{"formula": "Zn2Sc2O5", "sg": "R3m", "xc": "r²SCAN", "vibrational entropy at 50 K [J/(mol K)]": 9.9, "vibrational entropy at 100 K [J/(mol K)]": 42.3, "vibrational entropy at 200 K [J/(mol K)]": 116.1, "vibrational entropy at 298 K [J/(mol K)]": 180.0, "vibrational entropy at 600 K [J/(mol K)]": 316.8, "vibrational entropy at 1000 K [J/(mol K)]": 426.6}